Calculated properties

When InAg2Te3 [Cc] is calculated with r2SCAN+rVV10, the stiffness matrix element C11 is 61.7 GPa, the stiffness matrix element C12 is 39.5 GPa, the stiffness matrix element C13 is 38.7 GPa, the stiffness matrix element C22 is 61.6 GPa, the stiffness matrix element C23 is 37.7 GPa and the stiffness matrix element C33 is 62.1 GPa. When C6H8Cl2O4Pb2 [P21/c] is calculated with r2SCAN+rVV10, the stiffness matrix element C46 is -0.8 GPa. When BiIn6Mg2 [C2/m] is calculated with r²SCAN, the stiffness matrix element C44 is 2.6 GPa, the stiffness matrix element C55 is 10.7 GPa, the stiffness matrix element C66 is 8.0 GPa, the stiffness matrix element C15 is -0.1 GPa, the stiffness matrix element C25 is -0.3 GPa and the stiffness matrix element C35 is 3.2 GPa. We ran r²SCAN on Ga2InYS6 [C2/c] and found that its stiffness matrix element C46 is 5.0 GPa. We ran r²SCAN on Ge7Si9 [P1] and found that its stiffness matrix element C45 is -0.1 GPa, its stiffness matrix element C46 is 0.0 GPa and its stiffness matrix element C56 is 0.0 GPa. We ran r²SCAN on Al2Y4La [R-3m] and found that its stiffness matrix element C11 is 90.4 GPa, its stiffness matrix element C12 is 36.6 GPa, its stiffness matrix element C13 is 18.7 GPa, its stiffness matrix element C33 is 111 GPa, its stiffness matrix element C44 is 29.6 GPa and its stiffness matrix element C14 is 14.0 GPa. When Ca2GaAl [Cmcm] is calculated with r²SCAN, the stiffness matrix element C11 is 102 GPa, the stiffness matrix element C12 is 17.7 GPa, the stiffness matrix element C13 is 10.3 GPa, the stiffness matrix element C22 is 94.9 GPa, the stiffness matrix element C23 is 35.1 GPa and the stiffness matrix element C33 is 82.3 GPa. We ran r²SCAN on Pd4GaAl3 [R-3m] and found that its stiffness matrix element C11 is 262 GPa, its stiffness matrix element C12 is 133 GPa, its stiffness matrix element C13 is 114 GPa, its stiffness matrix element C33 is 280 GPa, its stiffness matrix element C44 is 44.6 GPa and its stiffness matrix element C14 is -27.6 GPa. We ran r²SCAN on PtMgLa3 [C2/m] and found that its stiffness matrix element C46 is -2.7 GPa. When Ni3FeY2Ge4 [P-4m2] is calculated with r²SCAN, the stiffness matrix element C11 is 205 GPa, the stiffness matrix element C12 is 68.7 GPa, the stiffness matrix element C13 is 102 GPa, the stiffness matrix element C33 is 182 GPa, the stiffness matrix element C44 is 64.1 GPa and the stiffness matrix element C66 is 42.4 GPa. We ran r²SCAN on Ta4Ga2C [Pbam] and found that its stiffness matrix element C44 is 111 GPa, its stiffness matrix element C55 is 132 GPa and its stiffness matrix element C66 is 149 GPa. We ran r2SCAN+rVV10 on GeO [Pmn21] and found that its stiffness matrix element C11 is 160 GPa, its stiffness matrix element C12 is 9.4 GPa, its stiffness matrix element C13 is 54.0 GPa, its stiffness matrix element C22 is 31.9 GPa, its stiffness matrix element C23 is 5.3 GPa and its stiffness matrix element C33 is 105 GPa. When CoTiP [Pnma] is calculated with r²SCAN, the stiffness matrix element C11 is 388 GPa, the stiffness matrix element C12 is 147 GPa, the stiffness matrix element C13 is 126 GPa, the stiffness matrix element C22 is 379 GPa, the stiffness matrix element C23 is 151 GPa and the stiffness matrix element C33 is 417 GPa. When ZnAu3Pd [P-1] is calculated with r²SCAN, the stiffness matrix element C45 is 12.4 GPa, the stiffness matrix element C46 is -2.4 GPa and the stiffness matrix element C56 is -0.6 GPa. When ZnCo4Hf3 [R-3m] is calculated with r²SCAN, the stiffness matrix element C11 is 272 GPa, the stiffness matrix element C12 is 106 GPa, the stiffness matrix element C13 is 100 GPa, the stiffness matrix element C33 is 277 GPa, the stiffness matrix element C44 is 71.7 GPa and the stiffness matrix element C14 is -3.8 GPa. When mullite-type Mn2SmO5 is calculated with r2SCAN+U, the stiffness matrix element C11 is 208 GPa, the stiffness matrix element C12 is 111 GPa, the stiffness matrix element C13 is 120 GPa, the stiffness matrix element C22 is 367 GPa, the stiffness matrix element C23 is 119 GPa and the stiffness matrix element C33 is 346 GPa.